First-principles data

Calculations on ZnPt$_{2}$PdSc$_{4}$ in R$\bar{3}$m with r²SCAN yield an energy above hull of 3 meV/atom, a cohesive energy of 5.14 eV/atom, a states at Fermi level of 0.60 per eV per atom, an unenhanced Sommerfeld coefficient of 11.36 mJ/(mol K²), a density of 8.63 g/cm³ and a formation energy with spin-orbit coupling of -1.003 eV/atom. Calculations on PdBaH$_{4}$ in Cmcm with r²SCAN yield an energy above hull of 44 meV/atom, a cohesive energy of 3.00 eV/atom, a states at Fermi level of 0.25 per eV per atom, an unenhanced Sommerfeld coefficient of 3.54 mJ/(mol K²) and a density of 5.56 g/cm³.